Simulation summary

## FrTl₅Br₆ (No. 12)
r²SCAN+rVV10 results
mh* at 6° from [101]: 0.62 m₀
mh* at 6° from [101̄]: 1.5 m₀
hole effective mass along the b axis: 1.7 m₀

## TlBa₂RuO₆ (No. 12)
r2SCAN meta-GGA results
mh* normal to the bc plane: 3.5 m₀
hole effective mass along the b axis: 4.8 m₀
hole effective mass along [001]: 4.9 m₀

## K3LiZn2F8 (P-3m1)
r2SCAN meta-GGA results
hole effective mass in the ab plane: 5.1 m₀

## CaAlAtO₆ (No. 163)
r2SCAN meta-GGA results
hole effective mass in the ab plane: 11 m₀
hole effective mass along [001]: 5.5 m₀

## CrCoSi (No. 62)
r2SCAN meta-GGA results
hole effective mass along the b axis: 2.0 m₀
hole effective mass along [001]: 2.6 m₀
hole effective mass along a: 3.5 m₀

## Li3Cr2PuS6 (C2/m)
r2SCAN meta-GGA results
hole effective mass at 12° from the a axis: 1.7 m₀
valence-band hole effective mass at an angle of 12° to the reciprocal axis c*: 2.7 m₀
hole effective mass along the b axis: 4.3 m₀

## TlAcW₂O₈ (No. 15)
r2SCAN meta-GGA results
valence-band hole effective mass at an angle of 21° to the reciprocal axis c*: 4.3 m₀
hole effective mass along the b axis: 4.5 m₀
hole effective mass along [101̄]: 6.5 m₀

## Cs2YF5 (P4/mmm)
r2SCAN meta-GGA results
hole effective mass in the ab plane: 24 m₀
hole effective mass along [001]: 45 m₀

## Tl₃ScU₂Se₆ (No. 12)
r²SCAN+rVV10 results
hole effective mass along the b axis: 8.5 m₀
mh at 7° to the (100) plane normal: 12 m₀
mh* (7° from c): 37 m₀

## BaVAsO₆ (No. 149)
r2SCAN meta-GGA results
hole effective mass in the ab plane: 4.8 m₀
hole effective mass along [001]: 1.3 m₀

## CsLiZnPo2 (I-4m2)
r²SCAN+rVV10 results
hole effective mass in the ab plane: 0.63 m₀
hole effective mass along [001]: 4.2 m₀

## MoH2Br8 (C2/m)
r²SCAN+rVV10 results
hole effective mass along the b axis: 2.0 m₀
hole effective mass at 14° from the a axis: 2.6 m₀
valence-band hole effective mass at an angle of 14° to the reciprocal axis c*: 3.7 m₀